Computed values

Mg2CoF6 (R3) was studied in r2SCAN+U, where its energy above the convex hull equals 85 meV atom⁻¹ and its calculated density equals 3.42 g/cm³.
KSrHgSb (F-43m) was studied in r2SCAN+rVV10, where its energy above the convex hull equals 11 meV atom⁻¹, its cohesive energy equals 2.37 eV/atom, its calculated density equals 5.76 g/cm³ and its ΔE_f with SOC equals -0.763 eV/atom.
Within DFT (r2SCAN), Ca2CuO3 (Immm) is found to have an energy above the convex hull of 0.0 meV atom⁻¹, a cohesive energy of 5.18 eV/atom and a calculated density of 4.28 g/cm³. As measured, it has a density of 4.28 g/cm³ (single crystal, directly measured density).
Within DFT (r2SCAN), Hf2Rh2BiSb (Pm) is found to have an energy above the convex hull of 1 meV atom⁻¹, a cohesive energy of 5.63 eV/atom, a calculated density of 11.74 g/cm³ and a ΔE_f with SOC of -0.870 eV/atom.
Within r2SCAN+rVV10, AgNO2 (C2) is found to have an energy above the convex hull of 102 meV atom⁻¹, a cohesive energy of 3.60 eV/atom and a calculated density of 5.02 g/cm³. In the lab, AgNO2 (orthorhombic, Imm2) shows a density of 4.453 g/cm³ (299 K).
Within r2SCAN+rVV10, K2USnSe4 (P2/m) is found to have an energy above the convex hull of 6 meV atom⁻¹, a cohesive energy of 4.08 eV/atom, a calculated density of 5.21 g/cm³ and a ΔE_f with SOC of -1.315 eV/atom.
Within r2SCAN+rVV10, Cs4YbSn3Se9 (R3) is found to have an energy above the convex hull of 0.0 meV atom⁻¹, a cohesive energy of 3.51 eV/atom, a calculated density of 5.16 g/cm³ and a ΔE_f with SOC of -1.148 eV/atom.
Within DFT (r2SCAN), CaYCuS3 (Pnma) is found to have an energy above the convex hull of 0.0 meV atom⁻¹, a cohesive energy of 5.06 eV/atom and a calculated density of 3.87 g/cm³.
AgAsOSe (P21) was studied in DFT (r2SCAN), where its energy above the convex hull equals 60 meV atom⁻¹, its cohesive energy equals 3.33 eV/atom and its calculated density equals 5.46 g/cm³.
Cs3AcBi2Se6 (C2/m) was studied in r2SCAN+rVV10, where its energy above the convex hull equals 3 meV atom⁻¹, its cohesive energy equals 3.60 eV/atom, its calculated density equals 5.99 g/cm³ and its ΔE_f with SOC equals -1.262 eV/atom.
Ba2SnO2Se2 (I4/mmm) was studied in DFT (r2SCAN), where its energy above the convex hull equals 88 meV atom⁻¹, its cohesive energy equals 4.66 eV/atom, its calculated density equals 6.13 g/cm³ and its ΔE_f with SOC equals -2.075 eV/atom.
SrAgSbSe3 (P21/m) was studied in r2SCAN+rVV10, where its energy above the convex hull equals 56 meV atom⁻¹, its cohesive energy equals 3.57 eV/atom, its calculated density equals 5.86 g/cm³ and its ΔE_f with SOC equals -0.894 eV/atom.
Within DFT (r2SCAN), BiCu6O8 (Fm-3m) is found to have an energy above the convex hull of 67 meV atom⁻¹, a cohesive energy of 4.01 eV/atom, a calculated density of 5.93 g/cm³ and a ΔE_f with SOC of -0.749 eV/atom.
Cu2TcBr6 (R-3) was studied in r2SCAN+rVV10, where its energy above the convex hull equals 0.0 meV atom⁻¹, its cohesive energy equals 3.12 eV/atom and its calculated density equals 5.18 g/cm³.
Within r2SCAN+rVV10, C7H16N2O4 (P21) is found to have an energy above the convex hull of 100 meV atom⁻¹, a cohesive energy of 4.34 eV/atom and a calculated density of 1.42 g/cm³.
Within r2SCAN+rVV10, C7H4OCl2 (P21) is found to have an energy above the convex hull of 280 meV atom⁻¹, a cohesive energy of 5.07 eV/atom and a calculated density of 1.72 g/cm³.